Simulation summary

Crystal & Functional & Remark & E [GPa] & Mean bond length ⟨d⟩ [Å] & Formation energy [eV per atom] & Scalar pressure [GPa] \\
\hline
amorphous Si50N33C17 (mass density 2.938 g cm⁻³) & r²SCAN+rVV10 & a learned potential made the glass & 269.824 & 1.871 & -0.521 & -5.377 \\